Calculated properties

According to self-consistent phonons (a learned potential corrected by r2SCAN+rVV10, on DFT's structure as the potential relaxed it when warm), GeIrSe [Pca21] has an anharmonicity measure σ^A at room temperature without zero-point motion (SCPH, r2SCAN-corrected potential) of 0.30, a lowest cell-doubling ω$_{static}$ (SCPH, 300 K, r2SCAN-corrected MLP) of 29 cm⁻¹, a lowest static optical phonon frequency at Γ (SCPH, r²SCAN-corrected potential, 300 K) of 63 cm⁻¹, a minimum static SCPH frequency in the supercell at room temperature with a machine-learned potential corrected to r2SCAN of 29 cm⁻¹, a vibrational entropy at 300 K by SCPH in a potential corrected to r2SCAN of 105.3 J/(mol K) and a vibrational contribution to the free energy at room temperature by SCPH with an interatomic potential corrected to the r2SCAN level of -27.2 meV/atom.